Simulation summary

With r²SCAN+rVV10, we obtain for LiBa2GaS4 (space group P2_1/m) (evaluated at temperature T = 300 K) a 50% thermal conductivity accumulation frequency at 100 nm grain size of 56 cm⁻¹ and a 90% thermal conductivity accumulation frequency at 100 nm grain size of 296 cm⁻¹.